## Tl3Pb2NpS6 (C2/m)
r2SCAN+rVV10 results
electric field gradient Vzz at Pb: -2.06 ×10²¹ V/m²
asymmetry parameter η of the Pb EFG tensor: 0.92

## Na4NpO5 (I4/m), calculated at 600 K
r2SCAN results
median free path ℓ of the phonons that carry heat: 16 nm
median group velocity of heat-carrying phonons: 2.8 km/s
κ-weighted median phonon relaxation time: 5.0 ps

## beta-molybdenum trioxide, valence-band holes
HSE06 + SOC results
Seebeck coefficient at 900 K and a carrier concentration of 1e+18 cm⁻³: 843 μV/K
Seebeck coefficient at 900 K and a carrier concentration of 1e+19 cm⁻³: 645 μV/K
Seebeck coefficient at 900 K and a carrier concentration of 1e+20 cm⁻³: 446 μV/K
Seebeck coefficient at 900 K and a carrier concentration of 1e+21 cm⁻³: 248 μV/K

## AgTlVF6 (F-43m), (111) plane strained biaxially by -4.5%, remaining dimensions unchanged
PET-OMat-S (machine-learned potential) results
strain-induced change in total energy: 21.13 meV atom⁻¹
mean biaxial stress (tension positive): -4.642 GPa

## LaOs2B2 (Fddd)
r2SCAN results
N(EF) with SOC: 0.32 per eV per atom
cohesive energy Ec including the spin-orbit interaction: 6.87 eV per atom

## C17H14O3 (Cmc21)
r2SCAN+rVV10 results
stiffness coefficient c44: 5.6 GPa
stiffness coefficient c55: 3.6 GPa
stiffness coefficient c66: 5.1 GPa

## Y4CNS2 (P-3m1)
r2SCAN results
Fermi-level DOS projected onto Y 4d orbitals (per eV per Y atom): 0.45
Fermi-level DOS projected onto C 2p orbitals (per eV per C atom): 0.033
Fermi-level DOS projected onto N 2p orbitals (per eV per N atom): 0.046
Fermi-level DOS projected onto S 3p orbitals (per eV per S atom): 0.042

## Mg14ZrGa (Amm2)
r2SCAN results
ε″ (interband, 3 eV): 7.3
ε″ (interband, 5 eV): 1.4

## Ca3Au2 (P4/mbm)
r2SCAN results
visible light transmittance of a 10 nm film: 47 %
hyperbolic spectral bandwidth Δ(ħω): 0.00 eV
average imaginary part of the interband relative permittivity (800–2500 nm): 38

## C17H12Br2N4O2S (P-1)
r2SCAN+rVV10 results
energy above the convex hull: 321 meV atom⁻¹
cohesive energy of the solid: 5.05 eV per atom
mass per unit volume: 1.93 g/cc

## ZnVF6 (C2/m)
HSE06 results
computed electronic band gap: 3.34 eV

## PdV2O6 (C2/c)
HSE06 results
computed smallest direct band-gap energy Eg,dir: 2.01 eV
computed energy gap including spin-orbit interaction: 1.99 eV

## Y3Pt9GaB2 (P-3m1)
r2SCAN results
plasma energy ħω_p: 2.12 eV
√⟨v_F²⟩: 4.47 ×10⁵ m/s
bulk resistivity × electron mean free path: 52.4 ×10⁻¹⁶ Ω m²
plasma frequency along the direction where it is lowest: 1.98 eV
ωp,max: 2.37 eV
ρλ product along the best axis: 40.6 ×10⁻¹⁶ Ω m²

## Rb2Y2PuS6 (C2/m)
HSE06 results
computed smallest direct band-gap energy Eg,dir: 2.24 eV

## B2 ZrIr
r2SCAN results
real permittivity ε′ at 633 nm: -4.3
ε2 at 633 nm: 6.2

## C15H16INORu (P-1)
r2SCAN+rVV10 results
unsigned quadrupole coupling constant (QCC) of Ru: 138 MHz
frequency of the uppermost Ru NQR line: 39.3 MHz
electric field gradient Vzz at O: -0.68 ×10²¹ V/m²
asymmetry parameter η of the O EFG tensor: 0.70
unsigned quadrupole coupling constant (QCC) of O: 0.423 MHz
frequency of the uppermost O NQR line: 0.117 MHz